Calculated properties

We ran an index that was given by hand on Mn₅Sn₇ intermetallic in #107 (gap: HSE06) (remark: with an index that was given by hand) and found that its best focus (BF) difference between two pitches on the photomask is 8.1 nm, its layer thickness d (OD = 3, λ = 193 nm) is 48 nm, its dense-line contrast of the mask is 93.5 %, its thin-film refractive index (n) at λ = 193 nm is 1.60 and its film k at 193 nm is 2.24. When the yttrium cobalt telluride Y₃CoTe in #11 is calculated with HSE, the N(E) within ~0.2 eV of EF is 0.490 states/eV per atom. When a neutral Y vacancy defect in YNi₄In intermetallic in #216 (supercell size: 24 atoms) is calculated with HSE, the N(E) within ~0.4 eV of EF is 0.499 states/eV per atom. We ran r²SCAN on Sr2Pt3ZnGe4 in P-4m2 and found that its ⟨q_Bader⟩(Sr) is 1.41 e, its ⟨q_Bader⟩(Pt) is -1.16 e, its ⟨q_Bader⟩(Zn) is 0.20 e and its ⟨q_Bader⟩(Ge) is 0.11 e. When ZrTi₂Ga₄ intermetallic in #139 is calculated with r²SCAN, the mean phonon frequency ⟨ω⟩ for Zr atoms is 142 cm⁻¹, the mean phonon frequency ⟨ω⟩ for Ti atoms is 236 cm⁻¹ and the mean phonon frequency ⟨ω⟩ for Ga atoms is 162 cm⁻¹. When the barium cobalt scandium oxide Ba₃CoScO₆ in #167 is calculated with r2SCAN+U (remark: without LO-TO splitting), the highest Γ-point phonon frequency is 587 cm⁻¹. When the H interstitial in magnesite (magnesium carbonate) is calculated with the study of a defect in HSE06 (with r2SCAN+rVV10's lattice and size correction), the HSE06 donor charge transition level below the conduction band minimum is 3.30 eV, the HSE06 defect acceptor level above the VBM is 3.96 eV, the deepest defect transition level measured from the nearer of the VBM and CBM (HSE06) is 3.30 eV and the HSE06 formation energy of H_i⁺ at the VBM (H₂ gas reference) is -1.44 eV. We ran r²SCAN on Ga₅N₂P₂As in #44 (uniaxial strain ε = -1% along [010]) and found that its me* is 0.11 m0. We ran GGA-PBEsol on Ni₂Al₃ intermetallic in #194 and found that its minimum optical phonon frequency ω_min at the Γ point (imaginary modes negative) is 86.86 cm⁻¹. We ran GGA-PBEsol on a (110)-oriented c-hafnium(IV) nitride surface and found that its surface formation energy is 2.5 J m⁻². We ran r2SCAN+rVV10 on Bi9Sb in Cm and found that its elastic modulus c44 is 10.0 GPa, its elastic modulus c55 is 17.8 GPa, its elastic modulus c66 is 30.9 GPa, its elastic modulus c15 is -6.5 GPa, its elastic modulus c25 is 0.3 GPa and its elastic modulus c35 is -17.4 GPa. When the barium cerium rhodium oxide Ba₄CeRh₃O₁₂ in #12 is calculated with r²SCAN, the net magnetic moment μ is 0.0 μ_B/atom.